According to DFT (r2SCAN), Cs2WBr6 (Fm-3m) has a volume of the conventional unit cell of 1249 Å³ and a number of formula units Z of 4. At the vdW-DF-cx level, CdMg2O3 (Immm) shows a unit cell volume of 131.8 Å³ and a number of atoms in the cell of 12. At the DFT-PBEsol level, Sc3Au2Al4 (C2/m) shows a volume of the conventional unit cell of 321.4 Å³ and a number of formula units Z of 2. At the DFT (r2SCAN) level, Cr2CN (P-6m2) shows a volume of the conventional unit cell (Z = 1) of 32.70 Å³. At the r2SCAN+rVV10 level, SnTi6Pb5O18 (P4mm) shows a cell volume V (Z = 1) of 384.0 Å³. According to PET-OMAD-S (machine-learned potential), Mg3Hg2ZnS6 (P3m1) has a cell volume V of 274.7 Å³ and a number of atoms in the cell of 12. According to PET-MAD-S 1.6 (machine-learned potential), MoNb (Cmmm) has a unit cell volume of 67.32 Å³, a number of atoms in the cell of 4 and a volume per atom of 16.83 Å³. According to DFT (r2SCAN), Pd3Ca2 (Immm) has a unit cell volume of 209.4 Å³ and a number of formula units Z of 2.